formula & symmetry & system & functional & result \\
\hline
CaNi4Sb2 & P42/mnm & (001) surface, 9.8 Å film & PET-OMat-S (machine-learned potential) & surface formation energy 1.19 J/m² \\
AlZnON & Pca2$_1$ & conduction electrons & HSE06 + SOC & Seebeck coefficient S at room temperature and doping concentration 1e+18 cm⁻³ -345 uV/K; Seebeck coefficient S at room temperature and doping concentration 1e+19 cm⁻³ -161 uV/K; Seebeck coefficient S at room temperature and doping concentration 1e+20 cm⁻³ -45 uV/K \\